DFT results

Calculations on monoclinic Sn5SiGe8 [Cm] with r2SCAN yield a cell volume V of 748.5 Å³, a number of atoms in the cell of 28 and a volume per atom of 26.73 Å³.
Calculations on trigonal PtLaSbO6 [P312] with SevenNet-0 (machine-learned potential) yield a volume of the unit cell of 129.2 Å³ and a number of atoms in the cell of 9.
Calculations on rhombohedral zinc hafnium arsenide ZnHfAs2 [R-3m] with r2SCAN yield a unit cell volume (hexagonal axes) of 236.5 Å³ and a number of atoms in the cell of 12.
Calculations on monoclinic thallium zinc plutonium oxide Tl2ZnPu3O12 [C2/m] with r2SCAN yield a conventional cell volume (Z = 2) of 617.0 Å³.
Calculations on orthorhombic AuGa intermetallic [Pnma] with PBE yield a unit cell volume (Z = 4) of 148.2 Å³ and a volume per atom of 18.53 Å³.
With r²SCAN+rVV10, we obtain for triclinic rubidium bismuth chloride RbBiCl14 [P1] a conventional cell volume (16 atoms) of 460.3 Å³.
Calculations on orthorhombic RhGa3 intermetallic [Cmcm] with r²SCAN+D4 yield a unit cell volume of 241.3 Å³ and a number of atoms in the cell of 16.
Calculations on tetragonal TiWCo4Ag2 intermetallic [P-4m2] with HSE06 yield a cell volume V of 102.6 Å³ and a number of formula units Z of 1.
Calculations on orthorhombic CoMg3Si2O8 [Imma] with PBE+U yield a conventional cell volume of 557.2 Å³, a number of atoms in the cell of 56 and a volume per atom of 9.950 Å³.
Calculations on In2Ga3BSb6 [Pmm2] with optB88-vdW yield a unit cell volume of 365.8 Å³ and a number of atoms in the cell of 12.
With PBE+D3(BJ), we obtain for GaAlP2 [R3m] a unit cell volume (hexagonal axes, 12 atoms) of 243.5 Å³ and a volume per atom of 20.29 Å³.
With MACE-MPA-0 (machine-learned potential), we obtain for rhombohedral tin germanide SnGe [R-3m] a unit cell volume (hexagonal axes) of 347.0 Å³ and a number of formula units Z of 6.
Calculations on hexagonal niobium disilicide with rSCAN yield a cell volume of 131.8 Å³ and a number of atoms in the cell of 9.
With r²SCAN+rVV10, we obtain for triclinic molybdenum sulfide Mo3S7 [P-1] a unit cell volume of 774.0 Å³ and a number of atoms in the cell of 40.
Calculations on tetragonal HfCoPdIn intermetallic [P4/nmm] with PBEsol yield a cell volume of 126.9 Å³, a number of atoms in the cell of 8 and a volume per atom of 15.86 Å³.
With MACE-MPA-0 (machine-learned potential), we obtain for rhombohedral Sn3ZrS7Se [R3m] a unit cell volume (hexagonal axes, Z = 3) of 888.8 Å³.
Calculations on orthorhombic PdNi3 intermetallic [Pmmm] with PBEsol yield a unit-cell volume (Z = 1) of 46.09 Å³ and a volume per atom of 11.52 Å³.
Calculations on rhombohedral NiCu3Al7 intermetallic [R3m] with r2SCAN yield a volume of the unit cell (hexagonal axes, Z = 3) of 493.0 Å³ and a volume per atom of 14.94 Å³.
Calculations on monoclinic MoOF4 (molybdenum oxide tetrafluoride) [C2/c] with r²SCAN+rVV10 yield a unit cell volume (Z = 16) of 1337 Å³ and a volume per atom of 13.93 Å³.
Calculations on orthorhombic iron nickel cobalt germanide FeNiCo2Ge8 [Immm] with r²SCAN+rVV10 yield a cell volume (24 atoms) of 397.2 Å³.
With PBE, we obtain for bcc potassium metal (remark: doubtful) a cell volume (2 atoms) of 143.7 Å³.
With r2SCAN, we obtain for tetragonal NiRhAl2 intermetallic [P4/mmm] a volume of the conventional unit cell of 50.08 Å³, a number of atoms in the cell of 4 and a volume per atom of 12.52 Å³.
With r²SCAN+rVV10, we obtain for triclinic gold aluminum phosphide Au6AlP3 [P-1] a unit cell volume (80 atoms) of 1438 Å³.
With MACE-MPA-0 (machine-learned potential), we obtain for Ta6AlGa [Pm-3] a unit cell volume (8 atoms) of 136.2 Å³.
Calculations on La2Y4Au4ZnAgIn6 [Imm2] with PBEsol yield a unit-cell volume (36 atoms) of 825.5 Å³ and a volume per atom of 22.93 Å³.
With r2SCAN, we obtain for orthorhombic Sr2Ta2O7 (strontium pyrotantalate) [Pnnm] a unit cell volume (Z = 2) of 317.7 Å³.
With r2SCAN, we obtain for monoclinic Ca3CN2S2 [C2/m] a unit cell volume (16 atoms) of 300.6 Å³ and a volume per atom of 18.79 Å³.
Calculations on ZnSnPBi [Cc] with HSE06 yield a unit cell volume (16 atoms) of 446.6 Å³.
With MACE-MPA-0 (machine-learned potential), we obtain for orthorhombic barium cadmium oxide Ba3CdO4 [Cmmm] a unit cell volume (Z = 2) of 323.4 Å³ and a volume per atom of 20.21 Å³.
Calculations on monoclinic NiMgLi3O2F3 [P2/m] with r2SCAN yield a unit cell volume (Z = 2) of 173.6 Å³.
Calculations on cubic Mg2AuAg intermetallic [Fm-3m] with PET-OMAD-S (machine-learned potential) yield a conventional cell volume (Z = 4) of 277.8 Å³ and a volume per atom of 17.36 Å³.
With r2SCAN, we obtain for orthorhombic vanadium chromium gallium nitride VCrGaN [Pmma] a volume of the conventional unit cell of 188.0 Å³, a number of atoms in the cell of 16 and a volume per atom of 11.75 Å³.